Calculated properties

PBEsol run on Au2CrPd3 (C2/m), tungsten substituting for chromium, site fraction 1/6 (remark: not the ground state; doubtful) finished: substitution energy E_sub = -0.2 eV
HSE06 run on PtNiCu2 (I4/mmm), Pd substituting for Ni, 1 in 8 (remark: doubtful) finished: substitution energy E_sub = -4.4 eV
MACE-MPA-0 (machine-learned potential) run on As2Ga5N2P (R3m), silicon substituting for arsenic (site 2 of 2), site fraction 1/8 finished: substitution energy E_sub = 1.1 eV
PET-OMAD-S (machine-learned potential) run on LaFeSi2 (Cmcm), Al substituting for Si (5-fold site), 1 in 16 finished: substitution energy E_sub = 1.2 eV
r²SCAN+SOC run on CGe6Si3 (Cm), tin substituting for germanium (site 3 of 6), site fraction 1/18 (remark: doubtful: it includes the strain energy of another functional's geometry) finished: substitution energy E_sub = 0.7 eV
r2SCAN run on SnGeSeTe (Cm), Sb substituting for Se, 1 in 9 (remark: doubtful: it includes the strain energy of another functional's geometry) finished: substitution energy E_sub = 1.0 eV
BEEF-vdW run on Cu3O5Sr2 (Cmmm), calcium substituting for strontium, site fraction 1/8 (remark: doubtful: it includes the strain energy of another functional's geometry) finished: substitution energy E_sub = 0.0 eV
HSE06 run on YZnGa2 (P4/mmm), La substituting for Y, 1 in 8 finished: substitution energy E_sub = 0.5 eV